Y11Ni4Ge6 (C2/m) by r²SCAN -> number of 4p electrons per germanium atom in filled states 3.3, centroid of the occupied Ge 4p PDOS (EF = 0) -2.13 eV
KSb4F13 (I-4) by r²SCAN -> in-plane (ab) electron effective mass 2.4 m_0, electron effective mass along the c axis 1.5 m_0
dirhodium phosphide (100) [Fm-3m] deposited on VNi3(001) [I4/mmm] by r²SCAN+rVV10 -> work of separation 5.72 J/m², shortest interatomic distance across the interface 2.40 Å, ΔΦ (film relative to the substrate) -0.10 eV
CaZn (Cmcm) by r²SCAN -> ħω_ph at 50% of cumulative ρ(77 K) 10 meV
Fe5Co3PtNi (P4mm), uniaxial strain ε = -0.5% along [110] by MACE-MPA-0 (machine-learned potential) (remark: doubtful: it relaxed to a cell whose proportions differ from the given one's by over 8%) -> cell volume per atom 12.2 Å³ per atom
Mg6Pd2Cu (P-3m1) by r²SCAN -> Pd 4d partial density of states at the Fermi level per eV per Pd atom 0.13, Cu 3d partial density of states at the Fermi level per eV per Cu atom 0.068
delafossite LuAgO2 by r²SCAN -> Ag root mean square displacement (1D RMSD) at 298 K 0.131 Å, Lu root mean square displacement (1D RMSD) at 298 K 0.080 Å, O root mean square displacement (1D RMSD) at 298 K 0.084 Å
CaLa2NbO6 (R-3) by r²SCAN -> E above hull 74 meV per atom, E_coh per atom 6.69 eV atom⁻¹, density 5.91 g/cm^3
CdSnTeO6 (P321) by r²SCAN -> electric field gradient (EFG) Vzz at cadmium nuclei -2.40 ×10²¹ V/m², EFG asymmetry parameter η at the Cd site 0.24, electric field gradient (EFG) Vzz at tin nuclei -2.50 ×10²¹ V/m², EFG asymmetry parameter η at the Sn site 0.39
EuNiH3 (Pm-3m) by r²SCAN -> magnetization M 1.39 μB per atom
Pt5Cu4Zn (P4/mmm) by r²SCAN -> single-crystal elastic constant C11 326 GPa, single-crystal elastic constant C12 144 GPa, single-crystal elastic constant C13 188 GPa, single-crystal elastic constant C33 228 GPa, single-crystal elastic constant C44 95.2 GPa, single-crystal elastic constant C66 57.0 GPa
Sr3TeS2 (P-3m1) by r²SCAN+rVV10 -> u_rms of Sr along c at 298 K 0.097 Å, root-mean-square displacement of strontium perpendicular to the c axis at 298 K 0.097 Å, u_rms of Te along c at 298 K 0.093 Å, root-mean-square displacement of tellurium perpendicular to the c axis at 298 K 0.097 Å, u_rms of S along c at 298 K 0.098 Å, root-mean-square displacement of sulfur perpendicular to the c axis at 298 K 0.096 Å
calcium hexafluoroplatinate (01-12) [R-3] deposited on strontium orthovanadate (01-12) [R-3m], lattice match 2 by r²SCAN+rVV10 -> work of separation 0.829 J/m², shortest interatomic distance across the interface 2.21 Å, interfacial dipole 0.710 eV
In7S10 (R32) by r²SCAN+rVV10 and r²SCAN (remark: signs depend on the cell's orientation) -> piezoelectric charge constant (d11) 9.5 pC/N, piezoelectric charge constant (d14) -0.3 pC/N
GeSi3 (P-4m2), Si 2p3/2 core level by HSE06 -> VBM-referenced binding energy (BE) 99.01 eV
C5H10N2NiO8 (P-1), at a pressure of 4 GPa by r²SCAN+rVV10 -> first-shell Ni bond distance (max.) 2.087 Å, relative volume change -11.72 %